DFT results

1. Ga$_2$MgO$_6$Sn (#146): r2SCAN n(Ga 4s) per atom summed over filled states 0.6, centre of gravity of the occupied Ga 4s states with respect to the top of the valence band -5.46 eV, n(Ga 4p) per atom summed over filled states 0.8, centre of gravity of the occupied Ga 4p states with respect to the top of the valence band -3.23 eV, n(Sn 5s) per atom summed over filled states 0.6, centre of gravity of the occupied Sn 5s states with respect to the top of the valence band -5.94 eV
2. La$_2$Pd$_6$Si$_3$ (#189): r2SCAN n(Si 3p) per atom summed over filled states 2.8, barycentre of the filled part of the Si 3p band referenced to the Fermi energy -3.21 eV
3. Ir$_2$RhZn$_3$Zr$_3$ (#189): r2SCAN n(Zn 3d) per atom summed over filled states 9.9, barycentre of the filled part of the Zn 3d band referenced to the Fermi energy -7.25 eV
4. In$_3$ScZr$_2$ (#65): r2SCAN n(In 5p) per atom summed over filled states 2.3, barycentre of the filled part of the In 5p band referenced to the Fermi energy -2.75 eV
5. Ti2Fe4GaAl (P4/mmm): r2SCAN n(Ti 3d) per atom summed over filled states 2.9, barycentre of the filled part of the Ti 3d band referenced to the Fermi energy -2.05 eV, n(Fe 3d) per atom summed over filled states 6.9, barycentre of the filled part of the Fe 3d band referenced to the Fermi energy -1.80 eV, n(Ga 4s) per atom summed over filled states 1.2, barycentre of the filled part of the Ga 4s band referenced to the Fermi energy -7.47 eV
6. δ-TiU$_2$: r2SCAN n(U 6d) per atom summed over filled states 2.9, barycentre of the filled part of the U 6d band referenced to the Fermi energy -2.18 eV, n(U 5f) per atom summed over filled states 3.1, barycentre of the filled part of the U 5f band referenced to the Fermi energy -0.99 eV, n(Ti 3d) per atom summed over filled states 2.6, barycentre of the filled part of the Ti 3d band referenced to the Fermi energy -1.28 eV
7. Zr2TaRu5Si2 (P4/mbm): r2SCAN n(Zr 4d) per atom summed over filled states 2.8, barycentre of the filled part of the Zr 4d band referenced to the Fermi energy -2.97 eV, n(Ta 5d) per atom summed over filled states 3.7, barycentre of the filled part of the Ta 5d band referenced to the Fermi energy -3.40 eV, n(Ru 4d) per atom summed over filled states 7.4, barycentre of the filled part of the Ru 4d band referenced to the Fermi energy -3.20 eV
8. K$_2$SnF$_6$·H$_2$O (#70): r2SCAN n(O 2p) per atom summed over filled states 5.0, centre of gravity of the occupied O 2p states with respect to the top of the valence band -2.15 eV, n(H 1s) per atom summed over filled states 0.4, centre of gravity of the occupied H 1s states with respect to the top of the valence band -5.79 eV, n(F 2p) per atom summed over filled states 5.7, centre of gravity of the occupied F 2p states with respect to the top of the valence band -2.29 eV
9. Cs2Li2CaI6 (C2/m): r²SCAN+rVV10 n(Cs 5p) per atom summed over filled states 6.0, centre of gravity of the occupied Cs 5p states with respect to the top of the valence band -7.30 eV, n(I 5p) per atom summed over filled states 5.7, centre of gravity of the occupied I 5p states with respect to the top of the valence band -1.05 eV
10. C$_8$H$_5$BF$_3$IO$_4$ (#2): r²SCAN+rVV10 n(C 2p) per atom summed over filled states 2.5, centre of gravity of the occupied C 2p states with respect to the top of the valence band -4.58 eV, n(H 1s) per atom summed over filled states 0.6, centre of gravity of the occupied H 1s states with respect to the top of the valence band -5.54 eV, n(B 2p) per atom summed over filled states 1.3, centre of gravity of the occupied B 2p states with respect to the top of the valence band -4.69 eV
11. AuIn$_3$Mg$_3$Ni$_2$ (#189): r2SCAN n(Ni 3d) per atom summed over filled states 9.0, barycentre of the filled part of the Ni 3d band referenced to the Fermi energy -1.53 eV, n(Au 5d) per atom summed over filled states 9.7, barycentre of the filled part of the Au 5d band referenced to the Fermi energy -5.54 eV, n(In 5s) per atom summed over filled states 1.4, barycentre of the filled part of the In 5s band referenced to the Fermi energy -5.94 eV
12. Ba2MnZn2As2O2 (I4/mmm): r2SCAN n(Ba 5p) per atom summed over filled states 5.9, barycentre of the filled part of the Ba 5p band referenced to the Fermi energy -13.93 eV, n(Mn 3d) per atom summed over filled states 5.2, barycentre of the filled part of the Mn 3d band referenced to the Fermi energy -4.06 eV, n(Zn 3d) per atom summed over filled states 10, barycentre of the filled part of the Zn 3d band referenced to the Fermi energy -8.43 eV
13. Cs$_2$SSe$_2$Si (#12): r²SCAN+rVV10 n(Cs 5p) per atom summed over filled states 6.0, centre of gravity of the occupied Cs 5p states with respect to the top of the valence band -7.78 eV, n(Si 3p) per atom summed over filled states 2.2, n(Se 4p) per atom summed over filled states 4.9, centre of gravity of the occupied Se 4p states with respect to the top of the valence band -1.13 eV, n(S 3p) per atom summed over filled states 4.7
14. Hf$_3$N$_6$NbZr$_2$ (#12): r2SCAN n(N 2p) per atom summed over filled states 4.1, barycentre of the filled part of the N 2p band referenced to the Fermi energy -5.76 eV
15. O$_6$RaTeTi (#163): r2SCAN n(O 2p) per atom summed over filled states 5.0, centre of gravity of the occupied O 2p states with respect to the top of the valence band -1.94 eV
16. Cu2In2O5 (P2/c): r²SCAN+U n(Cu 3d) per atom summed over filled states 9.2, centre of gravity of the occupied Cu 3d states with respect to the top of the valence band -3.48 eV, n(In 5s) per atom summed over filled states 0.6, centre of gravity of the occupied In 5s states with respect to the top of the valence band -5.33 eV, n(In 5p) per atom summed over filled states 0.7, centre of gravity of the occupied In 5p states with respect to the top of the valence band -3.82 eV
17. LaNi3Au2 (P6/mmm): r2SCAN n(Au 5d) per atom summed over filled states 9.6, barycentre of the filled part of the Au 5d band referenced to the Fermi energy -5.24 eV
18. AsBi$_2$Hf$_4$Sb (#164): r2SCAN n(Hf 5d) per atom summed over filled states 3.1, barycentre of the filled part of the Hf 5d band referenced to the Fermi energy -2.81 eV, n(Bi 6s) per atom summed over filled states 1.6, barycentre of the filled part of the Bi 6s band referenced to the Fermi energy -11.58 eV, n(Bi 6p) per atom summed over filled states 3.6, barycentre of the filled part of the Bi 6p band referenced to the Fermi energy -3.20 eV
19. GeO$_4$Pd (#12): r²SCAN+rVV10 n(Pd 4d) per atom summed over filled states 7.9, centre of gravity of the occupied Pd 4d states with respect to the top of the valence band -3.59 eV, n(Ge 4s) per atom summed over filled states 0.7, centre of gravity of the occupied Ge 4s states with respect to the top of the valence band -7.27 eV, n(Ge 4p) per atom summed over filled states 0.9, centre of gravity of the occupied Ge 4p states with respect to the top of the valence band -4.63 eV
20. CeGeRh (#62): r2SCAN n(Ge 4s) per atom summed over filled states 1.3, barycentre of the filled part of the Ge 4s band referenced to the Fermi energy -9.11 eV, n(Ge 4p) per atom summed over filled states 2.7, barycentre of the filled part of the Ge 4p band referenced to the Fermi energy -3.12 eV
21. Rb2KPuF6 (P21/c): r²SCAN+U n(Rb 4p) per atom summed over filled states 6.0, centre of gravity of the occupied Rb 4p states with respect to the top of the valence band -11.24 eV, n(K 3p) per atom summed over filled states 6.0, centre of gravity of the occupied K 3p states with respect to the top of the valence band -13.40 eV, n(Pu 6d) per atom summed over filled states 1.0, centre of gravity of the occupied Pu 6d states with respect to the top of the valence band -5.51 eV
22. KS$_4$TaTl$_2$ (#31): r²SCAN+rVV10 n(K 3p) per atom summed over filled states 6.0, centre of gravity of the occupied K 3p states with respect to the top of the valence band -13.07 eV, n(Tl 6s) per atom summed over filled states 1.8, centre of gravity of the occupied Tl 6s states with respect to the top of the valence band -4.09 eV, n(Tl 6p) per atom summed over filled states 1.0, n(Ta 5d) per atom summed over filled states 3.6
23. Cm$_3$CoAl$_3$Ge$_2$ (#189): r2SCAN per-atom curium 6d orbital population (occupied states) 2.4, band center ε_6d − E$_F$ of occupied Cm states -2.88 eV, per-atom curium 5f orbital population (occupied states) 7.1, band center ε_5f − E$_F$ of occupied Cm states -3.53 eV, n(Co 3d) per atom summed over filled states 7.9, barycentre of the filled part of the Co 3d band referenced to the Fermi energy -1.68 eV
24. C$_{20}$H$_{14}$ClNO$_3$ (#2): r²SCAN+rVV10 n(C 2p) per atom summed over filled states 2.7, centre of gravity of the occupied C 2p states with respect to the top of the valence band -5.15 eV, n(H 1s) per atom summed over filled states 0.6, centre of gravity of the occupied H 1s states with respect to the top of the valence band -6.24 eV, n(O 2p) per atom summed over filled states 4.5, centre of gravity of the occupied O 2p states with respect to the top of the valence band -4.92 eV